DFT-r2SCAN gives the XPS P 2p signal of InKP2S7 [C2] (reference: CoP, in space group 62) a VBM-referenced binding energy (BE) of 131.02 eV, a binding energy shift ΔE_B of 1.52 eV, an initial-state BE shift of 0.28 eV and a final-state contribution to the CLS of 1.24 eV. r2SCAN+U and HSE06 gives MnZnO2 [I-42d] a maximum polar-mode LO frequency ω_LO of 575 cm-1. r2SCAN with HSE06's shift predicts that a-Al0.69Hf0.31O1.655 (remark: a learned potential made the glass) has a theoretical Tauc optical gap of 5.872 eV and a RI at 633 nm of 1.840. DFT-r2SCAN gives Y2RhPt3In2 [P3m1] a free-carrier plasma frequency of 4.05 eV, a Fermi velocity v_F (rms) of 5.57 ×10⁵ m/s, a ρ_0λ product of 17.9 ×10⁻¹⁶ Ω m², a ħω_p,min of 3.53 eV, a maximum plasma energy ħω_p of 4.29 eV and a resistivity × MFP along the best axis of 16.4 ×10⁻¹⁶ Ω m². DFT-r2SCAN predicts that RhY3O6 [R-3] (temp. 600 K) has a cubic force at classical thermal amplitudes (% of harmonic) of 22, a four-phonon percentage of the total scattering rate of heat-carrying phonons of 5 and a 100 × κ_C/(κ_P + κ_C) of 11. r2SCAN+rVV10 predicts that Os2NiLa6Br3 [C2/m] has a shortest La–Os bond length of 2.82 Å, a shortest La–Ni bond length of 2.87 Å and a shortest La–Br bond length of 3.33 Å. DFT-HSE06 gives TcCdO4Br [C2/m] a theoretical direct gap E_g^dir of 2.86 eV and a theoretical band gap with SOC of 2.82 eV. r2SCAN+rVV10 gives Cs5AtCl4 [I4/m] a m_e* (DOS) of 0.39 m_e, a N_c at 300 K of 6e+18 per cm³, an energy offset of the second conduction band from the first of 0.99 eV, a hole eff. mass of 1.1 m_e, a m_h* (DOS) of 5.9 m_e and an effective DOS N_v (T = 300 K) of 3.6e+20 per cm³.